{"compound": "rhombohedral Ga4PdRh2La", "space_group": "#166", "method": "DFT (r2SCAN)", "conventional cell volume (hexagonal axes, 24 atoms) [Å³]": 421.9}
{"compound": "cubic magnesia", "space_group": "#216", "method": "DFT (r2SCAN)", "conventional cell volume (8 atoms) [Å³]": 95.04}